[DFT (r2SCAN)] rhodium platinum germanide (Rh3Pt8Ge) (P-3m1): volume = 14.9 Å³/atom
[DFT (r2SCAN)] V-Cr-Fe compound VCrFe2 (Cmm2): states at the Fermi level = 0.71 per eV per atom
[DFT (r2SCAN)] V-W-Mo compound V2W4Mo3 (P-3m1): states at the Fermi level = 0.44 per eV per atom
[DFT (r2SCAN)] ordered In1.5Al0.5P (Ibam): energy of formation = -0.09 eV/atom
[HSE06 + spin-orbit coupling] GaLiO6Si2 clinopyroxene (C2/c), holes in the valence band: Seebeck coefficient at 300 K (doping 1e+18 per cm³) = 726 μV/K, Seebeck coefficient at 300 K (doping 1e+19 per cm³) = 528 μV/K, Seebeck coefficient at 300 K (doping 1e+20 per cm³) = 331 μV/K, Seebeck coefficient at 300 K (doping 1e+21 per cm³) = 140 μV/K
[DFT (r2SCAN)] silver mercury gallium selenide (AgHg2GaSe4) (I-42m): density = 6.84 g/cm³, energy above competing phases = 5 meV/atom, cohesive energy = 2.49 eV/atom, states at Fermi level = 0.00 per eV per atom
[r2SCAN+U] CuGaRhO4 (Imma): energy above hull = 31 meV/atom, density = 6.69 g/cm³
[DFT (r2SCAN)] titanium manganese nitride (Ti4Mn4N) (P4/mmm): bulk modulus = 106 GPa
[r2SCAN+rVV10] Sr2CeO4 (Pbam): bulk modulus = 107 GPa
[hybrid DFT (HSE06)] ZrSiO4 (I41/amd), N on O's site: zero phonon line (electron capture at charge 0) = 3.96 eV, relaxation energy (electron capture at charge 0) = 1.33 eV, mean phonon energy (electron capture at charge 0) = 71 meV, lower bound on the Huang Rhys factor (electron capture at charge 0) = 18.9, classical barrier to nonradiative capture (electron capture at charge 0) = 1.29 eV, emission peak if radiative (electron capture at charge 0) = 2.63 eV
[TM] tantalum telluride (Ta2Te3), Te-site I (ITe) (site 1 of 3) in a sheet, substituted fraction x = 1/18 (remark: doubtful): work function = 4.23 eV
[r2SCAN+rVV10] NiTe (R-3m): rms displacement along one axis at 0 K (Ni) = 0.045 Å, rms displacement along one axis at 0 K (Te) = 0.038 Å
[r2SCAN+rVV10] SnSiO4 (C2): net moment = 0.00 μB/atom
[r2SCAN+DMFT at 600 K with a fixed double counting] Ta2WRu (Fm-3m): magnetic ions' share of the states at the poorer edge of the gap by DMFT, taken as 0 if there is no gap or a wide band sets it = 0.00 %
[r2SCAN+rVV10] gallium tin oxide (Ga2SnO3) (Pm): energy of formation = -1.75 eV/atom
[DFT (r2SCAN)] Ca-Co-Zn compound CaCo2Zn2 (I4/mmm), (213) surface: work function = 3.33 eV